r2SCAN+rVV10 predicts that BaPtSc2S6 (space group P-1, no. 2) has a magnetic moment of 0.00 μB per formula unit.

r2SCAN predicts that Fe3Pd8 (space group I4/mmm) has a magnetic moment of 12.14 μB per formula unit.

PBEsol gives Zr2Ni2ZnGe (space group Amm2, no. 38) a magnetic moment of 0.00 μB per formula unit.

r2SCAN predicts that CaMo6Se2S6 (space group R-3, no. 148) (remark: the magnetic order is undecided) has a magnetic moment of 1.36 μB per formula unit.

r2SCAN predicts that Lu7Ru2S2 (space group Imm2, no. 44) (remark: the magnetic order is undecided) has a magnetic moment of 0.74 μB per formula unit.

r2SCAN+rVV10 predicts that terbium chromate(V) (TbCrO4) (space group I41/amd, no. 141) (remark: 4f moments left out) has a magnetic moment of 1.00 μB per formula unit.

r2SCAN gives γ-silver monoiodide a magnetic moment of 0.00 μB per formula unit.

HSE06 gives Tl3PO4 (space group P63) a magnetic moment of 0.00 μB per formula unit.

r2SCAN predicts that Ag2MnAsS4 (space group I-4, no. 82) has a magnetic moment of 4.0 μB per formula unit.

r2SCAN gives Pr2Ni3Si5 (space group Ibam) (remark: 4f moments left out) a magnetic moment of 0.00 μB per formula unit.

PBE+U gives CsZnNiF6 (space group Imma, no. 74) a magnetic moment of 0.00 μB per formula unit.

r2SCAN gives Ba6Sr5 (space group Immm, no. 71) a magnetic moment of 0.00 μB per formula unit.

PBE+rVV10L predicts that FePtMn (space group Imm2) (remark: not the ground state) has a magnetic moment of 6.80 μB per formula unit.

r2SCAN gives SrPdGe (space group P213) a magnetic moment of 0.00 μB per formula unit.

PBEsol gives MnRu2Sn (space group R-3m, no. 166) a magnetic moment of 0.00 μB per formula unit.

r2SCAN+rVV10 predicts that K6HgSe4 (space group P63mc, no. 186) has a magnetic moment of 0.00 μB per formula unit.